First-principles data

Q: What does HSE06 give for a P_Ta center in glassy Ta2O5 (⟨…⟩ over sites) (remark: this method missed its lab check; a learned potential made the glass; only 1 of 6 sites gave a value)?
A: The vertical level above valence band (charge -1 to 0) is 1.30 eV, the vertical level below conduction band (charge -1 to 0) is 3.54 eV, the vertical level above valence band (charge -1 to -2) is 4.68 eV and the vertical level below conduction band (charge -1 to -2) is 0.16 eV.

Task: estimate the HSE06 result for Ni on Si's site in amorphous Si4O5N2 (mean over sites) (remark: this method missed its lab check in oxides; a learned potential made the glass; HSE06 spreads holes too much in silica).
Answer: vertical level above valence band (charge 0 to -1) 2.16 eV, vertical level below conduction band (charge 0 to -1) 3.27 eV, vertical level above valence band (charge -1 to -2) 4.20 eV, vertical level below conduction band (charge -1 to -2) 1.25 eV, vertical level above valence band (charge -2 to -1) 1.79 eV and vertical level below conduction band (charge -2 to -1) 3.69 eV